First-principles data

| compound | space group | functional | result |
|---|---|---|---|
| Rb4ICl3 | Pm-3m | PET-OMAD-S (machine-learned potential) | volume 39.2 Å³/atom |
| Au2SnBr6 | Fddd | r²SCAN+rVV10 | formation energy -0.40 eV/atom |
| NiRu | R-3m | PBEsol | resistivity times mean free path, ρλ (in the basal plane) 4.431 10⁻¹⁶ Ω m²; resistivity times mean free path, ρλ (along c) 4.973 10⁻¹⁶ Ω m² |
| AuCaP | P63/mmc | r2SCAN | density 7.13 g/cm³; energy above competing phases -86 meV/atom; cohesive energy 3.98 eV/atom; states at Fermi level 0.05 per eV per atom |